[r2SCAN+SOC] Ca₃Ga₃SbSi₂O₁₄ [P321, trigonal], holes (remark: The holes are so heavy that they may hop rather than move in bands, which the calculation assumes): Seebeck coefficient at 300 K and a carrier concentration of 1e+18 cm⁻³ = 802 μV K⁻¹, Seebeck coefficient at 300 K and a carrier concentration of 1e+19 cm⁻³ = 603 μV K⁻¹, Seebeck coefficient at 300 K and a carrier concentration of 1e+20 cm⁻³ = 405 μV K⁻¹, Seebeck coefficient at 300 K and a carrier concentration of 1e+21 cm⁻³ = 206 μV K⁻¹